DFT results

sX-LDA predicts that ZnCa2O3 [P-3m1] has a cell volume V (Z = 1) of 70.21 Å³.
rev-vdW-DF2 predicts that ScGe2SbSe5 [P3m1] has a cell volume V of 217.1 Å³ and a number of formula units Z of 1.
r2SCAN meta-GGA predicts that Mn2CeGe2 [I4/mmm] has a cell volume V (Z = 2) of 190.2 Å³.
r2SCAN+rVV10 predicts that NiBSb2 [Cmmm] has a cell volume V of 301.3 Å³ and a number of formula units Z of 4.